Computed values

PtTiF6 [C2/m] by r²SCAN+rVV10 -> energy above the hull (EAH) 94 meV/atom, E_coh 4.69 eV atom⁻¹, volumetric mass density 5.55 g/cm^3, formation energy with SOC -2.648 eV atom⁻¹
Fr2RbPuCl6 [Fm-3m] by r²SCAN+rVV10 -> energy above the hull (EAH) 30 meV/atom, volumetric mass density 4.33 g/cm^3, formation energy with SOC -2.370 eV atom⁻¹
Cs3Cr2O8H [C2/c] by DFT (r2SCAN) -> energy above the hull (EAH) 3 meV/atom, E_coh 4.43 eV atom⁻¹, volumetric mass density 3.92 g/cm^3
CuMn2(PO4)3 [P-1] by r²SCAN+U -> energy above the hull (EAH) 50 meV/atom, volumetric mass density 3.66 g/cm^3
Na6CaBr8 [Fm-3m] by r²SCAN+rVV10 -> energy above the hull (EAH) 1 meV/atom, E_coh 3.29 eV atom⁻¹, volumetric mass density 3.30 g/cm^3
Ca5Ge2Te2 [Cmce] by r²SCAN+rVV10 -> energy above the hull (EAH) 0.0 meV/atom, E_coh 3.99 eV atom⁻¹, volumetric mass density 4.00 g/cm^3, formation energy with SOC -1.296 eV atom⁻¹
ZnNiMnF6 [P-31c] by r²SCAN+U -> energy above the hull (EAH) 10 meV/atom, volumetric mass density 4.57 g/cm^3
Mn(OH)Br [C2/m] by r²SCAN+U+rVV10 -> energy above the hull (EAH) 0.0 meV/atom, volumetric mass density 4.07 g/cm^3
Y3Ag3Bi4 [I-43d] by r²SCAN+rVV10 -> energy above the hull (EAH) 123 meV/atom, E_coh 3.83 eV atom⁻¹, volumetric mass density 9.24 g/cm^3, formation energy with SOC -0.528 eV atom⁻¹
Mg3NiO4 [Cmmm] by r²SCAN+U -> energy above the hull (EAH) 8 meV/atom, volumetric mass density 4.39 g/cm^3
GeH3Cl [Cmc21] by r²SCAN+rVV10 -> energy above the hull (EAH) 46 meV/atom, E_coh 2.72 eV atom⁻¹, volumetric mass density 2.37 g/cm^3
K4AmF10 [C2/m] by DFT (r2SCAN) -> energy above the hull (EAH) 18 meV/atom, E_coh 3.87 eV atom⁻¹, volumetric mass density 3.76 g/cm^3, formation energy with SOC -2.945 eV atom⁻¹
SmHIBr [R3m] by r²SCAN+rVV10 (remark: 4f levels left out) -> energy above the hull (EAH) 5 meV/atom, volumetric mass density 5.86 g/cm^3, formation energy with SOC -1.589 eV atom⁻¹
Na2SbF5 [P212121] by DFT (r2SCAN) -> energy above the hull (EAH) 0.0 meV/atom, E_coh 3.91 eV atom⁻¹, volumetric mass density 3.59 g/cm^3, formation energy with SOC -2.770 eV atom⁻¹; vs observed: density = 3.541 g/cm³ (orthorhombic, X-ray)
Sr2AlUO6 [Fm-3m] by r²SCAN+U -> energy above the hull (EAH) 25 meV/atom, volumetric mass density 6.75 g/cm^3
Ca2PI [R-3m] by r²SCAN+rVV10 -> energy above the hull (EAH) 0.0 meV/atom, E_coh 4.00 eV atom⁻¹, volumetric mass density 3.38 g/cm^3, formation energy with SOC -1.640 eV atom⁻¹
ordered Rb0.375K0.5Na0.125Br [R-3m] by r²SCAN+rVV10 -> energy above the hull (EAH) 21 meV/atom, E_coh 3.14 eV atom⁻¹, volumetric mass density 3.11 g/cm^3
HgRuBr2F4 [C2/m] by r²SCAN+rVV10 -> energy above the hull (EAH) 4 meV/atom, E_coh 3.16 eV atom⁻¹, volumetric mass density 6.32 g/cm^3, formation energy with SOC -1.413 eV atom⁻¹
SrAgSb [P63/mmc] by r²SCAN+rVV10 -> energy above the hull (EAH) 0.0 meV/atom, E_coh 3.51 eV atom⁻¹, volumetric mass density 6.27 g/cm^3, formation energy with SOC -0.870 eV atom⁻¹
Ca(N3)2 [Fddd] by DFT (r2SCAN) -> energy above the hull (EAH) 86 meV/atom, E_coh 4.60 eV atom⁻¹, volumetric mass density 2.24 g/cm^3; vs observed: density = 2.2 g/cm³
La3SbAsN [P21/m] by r²SCAN+rVV10 -> energy above the hull (EAH) 114 meV/atom, E_coh 5.46 eV atom⁻¹, volumetric mass density 5.55 g/cm^3, formation energy with SOC -1.573 eV atom⁻¹
Rb2DyAcSe4 [P2/m] by r²SCAN+rVV10 (remark: 4f levels left out) -> energy above the hull (EAH) 24 meV/atom, volumetric mass density 5.51 g/cm^3
CsLuCdTe3 [Cmcm] by r²SCAN+rVV10 -> energy above the hull (EAH) 0.0 meV/atom, E_coh 3.61 eV atom⁻¹, volumetric mass density 6.16 g/cm^3, formation energy with SOC -1.232 eV atom⁻¹; vs observed: density = 6.106 g/cm³ (orthorhombic, X-ray density)
FrLuZnTe3 [Cmcm] by r²SCAN+rVV10 -> energy above the hull (EAH) 0.0 meV/atom, volumetric mass density 6.61 g/cm^3, formation energy with SOC -1.226 eV atom⁻¹
C18H16FeNO3Re [P-1] by r²SCAN+rVV10 -> energy above the hull (EAH) 268 meV/atom, E_coh 5.14 eV atom⁻¹, volumetric mass density 2.22 g/cm^3, formation energy with SOC -0.081 eV atom⁻¹
C8H3BrS3 [P21/c] by r²SCAN+rVV10 -> energy above the hull (EAH) 263 meV/atom, E_coh 5.11 eV atom⁻¹, volumetric mass density 2.13 g/cm^3
Li2Zn(CO3)2 [R-3] by DFT (r2SCAN) -> energy above the hull (EAH) 19 meV/atom, E_coh 5.15 eV atom⁻¹, volumetric mass density 3.31 g/cm^3
Ba2UN3 [Cmme] by DFT (r2SCAN) -> energy above the hull (EAH) 37 meV/atom, E_coh 5.16 eV atom⁻¹, volumetric mass density 7.21 g/cm^3, formation energy with SOC -1.204 eV atom⁻¹
C9H10N3O9Sm [P-1] by r²SCAN+rVV10 (remark: 4f levels left out) -> energy above the hull (EAH) 159 meV/atom, volumetric mass density 2.35 g/cm^3
Li2CaGeBr6 [C2/c] by r²SCAN+rVV10 -> energy above the hull (EAH) 28 meV/atom, E_coh 3.37 eV atom⁻¹, volumetric mass density 3.52 g/cm^3
Pr2(I2O6)(IO3)4 [P21/c] by DFT (r2SCAN) (remark: 4f levels left out) -> energy above the hull (EAH) 0.0 meV/atom, volumetric mass density 5.41 g/cm^3, formation energy with SOC -1.032 eV atom⁻¹; vs observed: Pr(IO3)3 (phase not stated): density = 5.39 g/cm³ (calculated X-ray density), formation enthalpy = -333.8 kcal/mol (298 K)
Tl4V3F10 [I4/mmm] by r²SCAN+U -> energy above the hull (EAH) 12 meV/atom, volumetric mass density 7.20 g/cm^3, formation energy with SOC -2.475 eV atom⁻¹